First-principles data

When Sc2IrO6 in P321 is calculated with HSE06, the cell volume is 314.0 Å³, the number of atoms in the cell is 27 and the volume per atom is 11.63 Å³.
We ran MACE-MPA-0 (machine-learned potential) on tetragonal GST124 (GeSb2Te4) in I-4m2, #119 and found that its cell volume is 449.2 Å³, its number of formula units Z is 2 and its volume per atom is 32.09 Å³.
When Zr4SiN2 in Cmcm is calculated with r2SCAN, the cell volume (Z = 4) is 430.1 Å³.
We ran r2SCAN on antiperovskite Li3SeH and found that its cell volume (5 atoms) is 60.22 Å³.
We ran vdW-DF2 on cubic TiMoCo6 in Fm-3m, #225 and found that its cell volume (32 atoms) is 389.5 Å³.
We ran r2SCAN on monoclinic Li2Cd2O3 in C2/m, #12 and found that its cell volume (Z = 2) is 165.1 Å³.
We ran r2SCAN on monoclinic yttrium oxide in C2/m, #12 and found that its cell volume (Z = 6) is 412.5 Å³.
We ran HSE06 on Cs5AuO2Te in P4/mmm and found that its cell volume is 354.7 Å³ and its number of atoms in the cell is 9.